crystal	space group	functional	result
orthorhombic Be5TiN4 (beryllium titanium nitride)	Pnnm, no. 58	r²SCAN	unit-cell volume 286.8 Å³; number of formula units Z 4
orthorhombic Cs2InCl4 (cesium indium chloride)	Cmmm, no. 65	r2SCAN+rVV10	unit-cell volume 1003 Å³; number of formula units Z 4; volume per atom 35.81 Å³
tetragonal CaNiRh2B (calcium nickel rhodium boride)	P4/mmm, no. 123	r²SCAN	cell volume V 69.20 Å³; number of formula units Z 1
tetragonal Co-Al compound CoAl3	P4/mmm, no. 123	LDA	unit-cell volume 53.52 Å³; number of atoms in the cell 4; volume per atom 13.38 Å³
Cs2Na3LiBiAs	Pm	HSE06	cell volume 287.2 Å³; number of formula units Z 1
orthorhombic Ge3Mo2Nb2Si5	Amm2, no. 38	r²SCAN	volume of the conventional unit cell 350.5 Å³; number of formula units Z 2
hexagonal TlAlO3 (thallium aluminum oxide)	P63/mmc, no. 194	r²SCAN	volume of the unit cell 116.3 Å³; number of atoms in the cell 10
trigonal ordered Ge0.5Si2Sn0.5C2	P3m1, no. 156	r²SCAN	conventional cell volume (10 atoms) 132.0 Å³; volume per atom 13.20 Å³
monoclinic C5PbSi5Sn	Cm, no. 8	GGA-PBE	cell volume V (24 atoms) 365.1 Å³
trigonal Ce2HfO6 (cerium hafnium oxide)	P-3m1, no. 164	MACE-MPA-0+D3(BJ) (machine-learned potential)	cell volume V 112.2 Å³; number of formula units Z 1; volume per atom 12.46 Å³
Mg2Hf2SbAs	Cmcm	PET-OMat-S (machine-learned potential)	cell volume 524.9 Å³; number of formula units Z 4
tetragonal Hg-Pb compound HgPb2	I4/mmm, no. 139	r²SCAN	unit-cell volume 173.2 Å³; number of atoms in the cell 6
orthorhombic ordered Mg0.5Zn0.5Te	Pmc21, no. 26	CHGNet 0.3.0 (machine-learned potential)	unit-cell volume 254.8 Å³; number of atoms in the cell 8; volume per atom 31.85 Å³
tetragonal Ca-La-Li compound CaLa2Li3	P4/mmm, no. 123	SevenNet-0 (machine-learned potential)	unit cell volume 174.1 Å³; number of formula units Z 1; volume per atom 29.02 Å³
hexagonal Au-Zn-Bi compound AuZn2Bi	P63/mmc, no. 194	r2SCAN+rVV10	volume of the unit cell (Z = 2) 173.5 Å³
monoclinic K2AgF4 (potassium tetrafluoroargentate(II))	C2/m, no. 12	GGA-PBE	conventional cell volume 250.1 Å³; number of formula units Z 2; volume per atom 17.87 Å³